{"compound": "thulium oxysulfide", "space_group": "No. 164", "method": "DFT-r2SCAN", "remark": "4f levels left out", "energy above the convex hull [meV/atom]": 0.0, "mass per unit volume [g/cm³]": 8.61, "measured": "density 8.59 g/cm³ (X-ray)"}
{"compound": "HfTaS3Se", "space_group": "No. 6", "system": "2D slab, N = 2 layers", "method": "r²SCAN+D3(BJ)", "remark": "doubtful", "WF [eV]": 5.21}
{"compound": "Ti4NiAu", "space_group": "No. 123", "method": "DFT-r2SCAN", "free-carrier plasma frequency [eV]": 3.14, "RMS Fermi velocity [×10⁵ m/s]": 3.04, "ρ·λ [×10⁻¹⁶ Ω m²]": 16.6, "minimum plasma energy ħω_p [eV]": 2.96, "largest principal plasma frequency [eV]": 3.23, "electrical resistivity times electron mean free path (ρ·λ) for transport along the best axis [×10⁻¹⁶ Ω m²]": 16.1}
{"compound": "K2Li2SeS", "space_group": "P4mm", "method": "DFT-r2SCAN", "mean net atomic charge of K from Bader analysis [e]": 0.78, "mean net atomic charge of Li from Bader analysis [e]": 0.88, "mean net atomic charge of Se from Bader analysis [e]": -1.64, "mean net atomic charge of S from Bader analysis [e]": -1.67}